Simulation summary

## YGe3 in No. 63
r2SCAN meta-GGA results
remark: without LO-TO splitting
top zone-centre optical mode: 253 1/cm

## RbCeIn2I6 in No. 146
r2SCAN+U results
average volume per atom: 50 Å³ per atom

## Cr2CoIr in No. 123
r2SCAN meta-GGA results
3d-projected local density of states at the Fermi level per eV per chromium atom: 0.82
3d-projected local density of states at the Fermi level per eV per cobalt atom: 0.97
5d-projected local density of states at the Fermi level per eV per iridium atom: 0.68

## Ba2YInTe5 in Cmc21
r2SCANh results
enthalpy of formation: -1.6 eV per atom

## CrPSe3S in No. 12
r2SCAN+rVV10 results
stiffness coefficient c44: 5.9 GPa
stiffness coefficient c55: 14.1 GPa
stiffness coefficient c66: 43.9 GPa
stiffness coefficient c15: 1.0 GPa
stiffness coefficient c25: 4.4 GPa
stiffness coefficient c35: -2.0 GPa

## Ga4N3As in Pm, Si substituting for As, 1 in 4
r2SCAN meta-GGA results
unit-cell parameter a: 5.575 Å
unit-cell parameter b: 3.278 Å
length of lattice vector c: 5.999 Å
average bond length at the dopant site (4 nearest neighbors): 2.300 Å
volumetric strain based on volume per atom: -0.577 %

## BiSbTe2 in P3m1
r2SCAN+rVV10 results
percentage of solar radiation absorbed by an opaque slab: 42 %
VLT (10 nm film): 8 %
energy width ΔE of the hyperbolic window: 0.00 eV
avg. Im ε_inter for λ from 800 to 2500 nm: 11

## V5FeRu2 in No. 139
r2SCAN meta-GGA results
bulk modulus: 193 GPa

## C17H19NO2 in No. 2
r2SCAN+rVV10 results
energy above the convex hull: 185 meV per atom
cohesion energy: 4.89 eV per atom
volumetric mass density: 1.28 g/cc

## Cd2OS in No. 8, conduction electrons
HSE06 + spin-orbit coupling results
thermoelectric power at 600 K and a carrier density of 1e+18 cm⁻³: -348 uV/K
thermoelectric power at 600 K and a carrier density of 1e+19 cm⁻³: -166 uV/K
thermoelectric power at 600 K and a carrier density of 1e+20 cm⁻³: -52 uV/K

## CaYCuS3 in Cmcm
r2SCAN meta-GGA results
number of electrons in occupied 4d states per Y atom: 1.9
number of electrons in occupied 3d states per Cu atom: 9.7
band center ε_3d − E_VBM of occupied Cu states: -1.97 eV
number of electrons in occupied 3p states per S atom: 5.0
band center ε_3p − E_VBM of occupied S states: -2.99 eV

## CsScS2 in No. 194
DFT (PBEsol) results
calculated bandgap energy: 1.5 eV

## Ca2LaInS4 in No. 65
HSE06 hybrid DFT results
remark: doubtful: it includes the strain energy of another functional's geometry
relative energy vs. P2/m ordering: -14.08 meV per atom

## 1T-manganese ditelluride in No. 164
rev-vdW-DF2 results
enthalpy of formation: -0.2 eV per atom
measured: MnTe2 (Pa-3): formation enthalpy -125.6 kJ/mol, or -0.4339 eV/atom

## (100) PdAu3In2 surface in No. 12, film 5.9 angstroms in thickness
DFT (PBEsol) results
remark: doubtful: the k-mesh, or the interpolation on it, may be too coarse
work function φ: 4.5 eV

## Cs3Er2PuS6 in C2/m
r2SCAN+rVV10 results
total magnetic moment without the 4f contribution: 5 μB per formula unit
magnetisation excluding the 4f contribution: 0.17 T

## YCoAl2 in Cmcm
r2SCAN meta-GGA results
dip position in the reflection spectrum: 530 nm
reflectance at the local minimum of the reflection spectrum: 51 %

## Bi25FeO39 in P1
r2SCAN+U results
shear modulus: 31 GPa
modulus of elasticity: 77 GPa

## Na2NiRh2Se6 in C2/m
r2SCAN meta-GGA results
enthalpy of formation: -0.7 eV per atom

## TlMnScSe3 in Cmcm
r2SCAN + spin-orbit coupling results
anisotropy constant K: 0.13 MJ/m³
MAE: 0.12 meV per magnetic atom

## RhMnNi2Se8 in No. 12
PBEsol+DMFT results
remark: not the ground state
largest screened d-shell local moment in the paramagnetic phase: 3.150 Bohr magnetons
maximum equal-time d-shell moment: 3.393 Bohr magnetons

## Zr2SSeTe2 in No. 156, -0.8% uniaxial strain parallel to [11-20]
HSE06+D3(BJ) results
electronic DOS in a window of about ±0.2 eV centered on the Fermi energy: 0.187 states/eV per atom
E_strain: 0.494 meV per atom
σ_uniaxial (tensile > 0): -0.637 GPa

## SrMgAsH in P4/nmm
HSE06 hybrid DFT results
calculated smallest direct band-gap energy E_g,dir: 2.08 eV
calculated fundamental gap including spin–orbit effects: 1.85 eV

## CoPtO3 in No. 65
r2SCAN meta-GGA results
enthalpy of formation: -0.9 eV per atom

## YBeSiBO6 in No. 2
r2SCAN meta-GGA results
average volume per atom: 9 Å³ per atom

## Fd-3m MgRh2O4(100) on I-4 Cu2ZnGeTe4(001)
r2SCAN+rVV10 results
shortest nearest-neighbour distance across the interface: 1.79 Å

## RbTaB2O6 in Pmn21
r2SCAN meta-GGA results
mean atoms-in-molecules (AIM) charge on Rb: 0.91 e
mean atoms-in-molecules (AIM) charge on Ta: 3.10 e
mean atoms-in-molecules (AIM) charge on B: 2.43 e
mean atoms-in-molecules (AIM) charge on O: -1.48 e

## yttrium diselenide in No. 129
r2SCAN meta-GGA results
ħω_p (intraband, unscreened): 5.41 eV
lowest of the three principal unscreened plasma energies: 0.22 eV
lowest plasmon excitation energy: 17.90 eV
percentage of solar radiation absorbed by an opaque slab: 48 %
energy width ΔE of the hyperbolic window: 1.72 eV

## Ba3NiZn3 in No. 12
r2SCAN meta-GGA results
stiffness coefficient c46: 2.0 GPa

## Sc12Co6Ru in No. 204
r2SCAN meta-GGA results
magnetic Curie temperature: 264 K
magnetic transition temperature (MFA): 373 K
asymptotic Curie temperature: 373 K

## BaZnGe in No. 194
r2SCAN meta-GGA results
intrinsic resistivity at 300 K: 68 μΩ cm

## Co5PtCu6 in P-62m
HSE06 hybrid DFT results
remark: doubtful
enthalpy of formation: -0.1 eV per atom